Computed values

TbMn4Si2 [P42/mnm]
functional: r²SCAN
unit cell volume: 224.7 Å³
number of atoms in the cell: 14

Ti5C3O2 [R-3m]
functional: r²SCAN
unit cell volume (hexagonal axes): 303.3 Å³
number of formula units Z: 3

inverse spinel magnesium gallate [Imma]
functional: r²SCAN+U
volume of the unit cell: 282.5 Å³
number of atoms in the cell: 28

B6N5P [P-62m]
functional: GFN1-xTB (tight binding)
cell volume: 118.3 Å³
number of atoms in the cell: 12